Calculated properties

crystal  space group  system  method  remark  result  measured
hexagonal La₃AuGeS₇  P6₃  -  r2SCAN shifted to the HSE06 gap  -  direct absorption edge (α = 1 μm⁻¹) 3.02 eV; theoretical absorption threshold measured from the band-gap energy 0.35 eV; direct absorption edge (α = 10 μm⁻¹) 3.32 eV; α_dir(589 nm) 0.00 per μm; ideal PCE at 0.5 μm absorber thickness (direct transitions only) 4.5 %  -
ScPd2Cu3  C2/c  -  r2SCAN  -  PDOS(E_F) of scandium 3d orbitals per eV per atom of Sc 0.59; PDOS(E_F) of palladium 4d orbitals per eV per atom of Pd 0.14; PDOS(E_F) of copper 3d orbitals per eV per atom of Cu 0.10  -
La3CCl3  I4132  -  r2SCAN, from the Fermi surface  -  mean intraband plasma frequency 1.60 eV  -
trigonal ZnHg₂SSe₂  P3m1  -  r2SCAN  -  atomic volume 21.2 Å³ per atom  -
rhombohedral InCu₂Sn₄ intermetallic  R-3m  biaxial ε_∥ = -1%, (11-20) plane  r2SCAN  -  lowest q = 0 optical phonon frequency ν_opt (minus sign if imaginary) 53.88 cm⁻¹  -
triclinic C₄H₉N₄Sb  P-1  -  r2SCAN+rVV10  -  nitrogen 2p occupation number per atom 3.4; barycentre of the filled part of the N 2p band referenced to the valence band edge E_v -4.38 eV; hydrogen 1s occupation number per atom 0.6; barycentre of the filled part of the H 1s band referenced to the valence band edge E_v -4.48 eV  -
orthorhombic potassium cadmium plutonium telluride (KCdPuTe₃)  Cmcm  -  r2SCAN+rVV10  -  magnetic moment at the Pu site 5.00 μB  -
amorphous La0.9Lu0.1O1.5 on GaN  -  -  r2SCAN  a learned potential made the glass  gate dielectric density 6.270 g cm⁻³; high-frequency dielectric constant of the insulator 4.100  -
HfZrRh4Zn2  P4/mmm  -  r2SCAN  -  spectral position of the reflectivity minimum 530 nm; dip reflectance 32 %  -
monoclinic Sr₂PdTeO₆  C2/m  -  r2SCAN + SOC  -  magnitude of the valence-band spin splitting 0.00 meV; valence-band spin-splitting constant 0.00 eV Å; SOC-induced conduction-band spin splitting 0.00 meV; spin-splitting coefficient α_CB 0.00 eV Å  -
wurtzite magnesium selenide  -  As-for-Se substitution (As_{Se})  r2SCAN+rVV10 with HSE06 band edges  -  FWHM at 300 K of the luminescence from electron capture by a centre of charge 0 0.42 eV  -
cubic CuAu₃ intermetallic  Pm-3m  -  r2SCAN  -  minimum copper–gold bond distance d_min 2.84 Å  -
rutile-type nickel(II) fluoride  -  -  HSE06  -  Ni spin moment 1.76 μB  ordered moment = 2 μB (tetragonal, for Ni, 23 K)
monoclinic Li₄S₃OH₄  Pm  -  LDA  -  electron effective mass 0.80 m_0  -
monoclinic zinc diarsenide  -  vacancy on the As sublattice (V_{As}), Wyck. 4e, frac. coords [0.39, 0.58, 0.72]  HSE06  further charges may be stable  (+1/0) level relative to the valence band maximum 0.42 eV; (+1/0) level's depth below the conduction band minimum 0.49 eV  -
K3V3O8  P-3m1  -  HSE06  -  theoretical VBM–CBM gap 2.77 eV  -